DFT results

r2SCAN predicts that calcium cerium copper germanide (CaCeCu₂Ge₂) (P3̄m1, no. 164) has a cell volume (6 atoms) of 121.1 Å³.
r2SCAN gives BaRh₂Cd intermetallic (R3̄m, no. 166) a cell volume (hexagonal axes) of 305.8 Å³, a number of formula units Z of 3 and a volume per atom of 25.48 Å³.
r2SCAN+rVV10 predicts that lanthanum telluride (LaTe₂) (P4/nmm, no. 129) has a cell volume (6 atoms) of 190.9 Å³.
PET-OMAD-S (machine-learned potential) gives Hg₄BeSTe₄ (Cm, no. 8) a cell volume (20 atoms) of 602.4 Å³ and a volume per atom of 30.12 Å³.
r2SCAN gives Ta3Ni (P4/mmm) a cell volume of 64.61 Å³, a number of atoms in the cell of 4 and a volume per atom of 16.15 Å³.
HSE06 predicts that TeO₂ (Pbcn, no. 60) has a cell volume (Z = 4) of 201.2 Å³.
HSE06 predicts that sodium lutetium tungsten oxide (NaLuW₂O₈) (C2/c, no. 15) has a cell volume (48 atoms) of 878.4 Å³ and a volume per atom of 18.30 Å³.
PBE predicts that Pb₂Ge₃O₈ (C2/m, no. 12) has a cell volume of 370.0 Å³ and a number of formula units Z of 2.
r2SCAN+U predicts that cesium strontium cobalt oxide (CsSrCo₄O₇) (R3, no. 146) has a cell volume (hexagonal axes, 39 atoms) of 574.5 Å³.
r2SCAN predicts that Ho2Pt2Cd3 (Cmmm) has a cell volume of 309.8 Å³, a number of formula units Z of 2 and a volume per atom of 22.13 Å³.
r2SCAN predicts that AlAsO4 (I-4) has a cell volume (12 atoms) of 195.6 Å³ and a volume per atom of 16.30 Å³.
PBE gives ZrVW (P-4m2) a cell volume (12 atoms) of 211.9 Å³.